First-principles data

[HSE06] CePaC2 (R-3m): calculated bandgap = 0.00 eV
[HSE06] K2GeSeS2 (P-1): calculated bandgap = 3.26 eV
[r2SCAN] NaCa2AtO6 (P2_1/c): calculated bandgap = 2.02 eV
[HSE06] Pb2Te2O7 (Cm): calculated bandgap = 3.48 eV
[HSE06] Mg3Ti9O20 (P1): calculated bandgap = 0.83 eV
[HSE06] MgGe3Te4 (R3m): calculated bandgap = 0.73 eV
[HSEsol] RaAl2Br6 (R3), on the lattice of RaGa2Br6: calculated bandgap = 4.23 eV
[HSE06] RbAgO2 (C2/c): calculated bandgap = 2.89 eV
[HSE06] Cs4P2Se6·4H2O (Pnnm): calculated bandgap = 2.73 eV
[PBEsol] CrB-type titanium monoboride(100) surface, 6.5 Å film: calculated bandgap = 0.00 eV; vs measured: bulk TiB (Pnma): band gap = 0 eV (a metal, no gap)
[HSEsol+SOC] Ga4Al3P4As3 (Imm2): calculated bandgap = 1.69 eV
[HSE06] BaNi2SbAs (I4mm): calculated bandgap = 0.00 eV
[GW (G0W0@r²SCAN)] Sn2OF2 (C2/m): calculated bandgap = 4.04 eV
[GW (G0W0@r²SCAN)] Zn2SnO4 (Cmmm): calculated bandgap = 2.80 eV
[r2SCAN] Cu2TiO4 (C2/c): calculated bandgap = 1.02 eV
[revTPSS] ScFeCo2 (R-3m): calculated bandgap = 0.00 eV